DFT results

Formula & Space group & System & Theory & Remark & Result \\
\hline
Cs2NaInF6 & Fm-3m & - & r2SCAN & without LO-TO splitting & highest optical phonon frequency at Γ 479 1/cm \\
a-SiN1.333 & - & Y atom occupying a Si site, mean over sites & HSE06 & this method failed its lab check in oxides; a learned potential made the glass; the carrier often lies away from the defect & trap level E_t − E_v (-/0) 0.80 eV; trap depth E_c − E_t (-/0) 3.41 eV \\